DFT results

1. orthorhombic GaTe3Y (Cmc2_1): r2SCAN+rVV10 unit cell volume (20 atoms) 679.6 Å³